- Y3PN5 in I4/mcm: r2SCAN wavelength at the reflectance minimum 710 nm, reflectivity at the dip wavelength 8 %
- Zr2AuGe2 in P4/mbm: r2SCAN wavelength at the reflectance minimum 560 nm, reflectivity at the dip wavelength 47 %
- MnRhCu2 in P4/mmm: r2SCAN wavelength at the reflectance minimum 520 nm, reflectivity at the dip wavelength 60 %
- VCrFe6 in Pm-3: r2SCAN wavelength at the reflectance minimum 440 nm, reflectivity at the dip wavelength 54 %
- RuRhSi2 in Cm: r2SCAN wavelength at the reflectance minimum 620 nm, reflectivity at the dip wavelength 42 %
- SrLaAu2 in P4/mmm: r2SCAN wavelength at the reflectance minimum 420 nm, reflectivity at the dip wavelength 13 %
- CaY3Ag4 in P4/mmm: r2SCAN wavelength at the reflectance minimum 570 nm, reflectivity at the dip wavelength 36 %
- SrAu2ZnAl in I-4m2: r2SCAN wavelength at the reflectance minimum 610 nm, reflectivity at the dip wavelength 66 %
- Sr2CuAu in P2_1/m: r2SCAN wavelength at the reflectance minimum 650 nm, reflectivity at the dip wavelength 51 %
- HfZrMoZn in P4mm: r2SCAN wavelength at the reflectance minimum 540 nm, reflectivity at the dip wavelength 45 %
- Zr3Zn4 in I4/mmm: r2SCAN wavelength at the reflectance minimum 410 nm, reflectivity at the dip wavelength 48 %
- YCuZn11 in C2/m: r2SCAN wavelength at the reflectance minimum 570 nm, reflectivity at the dip wavelength 59 %
- CuRuO4 in I41/a: r2SCAN+U+rVV10 wavelength at the reflectance minimum 440 nm, reflectivity at the dip wavelength 27 %
- Ti5Re4Rh in P4/mmm: r2SCAN wavelength at the reflectance minimum 400 nm, reflectivity at the dip wavelength 47 %
- Y2PtAl8 in P4/mmm: r2SCAN wavelength at the reflectance minimum 660 nm, reflectivity at the dip wavelength 54 %
- SrCaMg2In2 in P-3m1: r2SCAN wavelength at the reflectance minimum 490 nm, reflectivity at the dip wavelength 49 %
- ScZr2Ti3N6 in C2/m: r2SCAN wavelength at the reflectance minimum 410 nm, reflectivity at the dip wavelength 13 %
- TiPdGe in P-62m: r2SCAN wavelength at the reflectance minimum 610 nm, reflectivity at the dip wavelength 48 %
- Y2Pt3Cu in P6_3/mmc: r2SCAN wavelength at the reflectance minimum 740 nm, reflectivity at the dip wavelength 51 %
- Ca3Cu4Ga2 in C2/m: r2SCAN wavelength at the reflectance minimum 670 nm, reflectivity at the dip wavelength 62 %
- ordered LaSe0.5S0.5 in Pmmn: r2SCAN+rVV10 wavelength at the reflectance minimum 530 nm, reflectivity at the dip wavelength 18 %
- CuZnSb2 in Amm2: r2SCAN wavelength at the reflectance minimum 400 nm, reflectivity at the dip wavelength 43 %
- CaHfPt in P4/nmm: r2SCAN wavelength at the reflectance minimum 420 nm, reflectivity at the dip wavelength 24 %
- ScNi2Si in P6_3/mmc: r2SCAN wavelength at the reflectance minimum 400 nm, reflectivity at the dip wavelength 37 %
- YCoCuSi2 in I-4m2: r2SCAN wavelength at the reflectance minimum 500 nm, reflectivity at the dip wavelength 40 %
- HfNiRhZn in F-43m: r2SCAN wavelength at the reflectance minimum 610 nm, reflectivity at the dip wavelength 35 %
- PtAu2Sn6 in P-31m: r2SCAN wavelength at the reflectance minimum 660 nm, reflectivity at the dip wavelength 68 %
- CuGeAs2 in I-42d: r2SCAN wavelength at the reflectance minimum 650 nm, reflectivity at the dip wavelength 28 %
- V2Re in I4/mmm: r2SCAN wavelength at the reflectance minimum 400 nm, reflectivity at the dip wavelength 54 %
- MgMnRu2 in P4/mmm: r2SCAN wavelength at the reflectance minimum 410 nm, reflectivity at the dip wavelength 52 %
- CrB2 (chromium diboride) in P6_3/mmc: r2SCAN wavelength at the reflectance minimum 620 nm, reflectivity at the dip wavelength 44 %
- Zr3Pd2 in P4/mbm: r2SCAN wavelength at the reflectance minimum 410 nm, reflectivity at the dip wavelength 40 %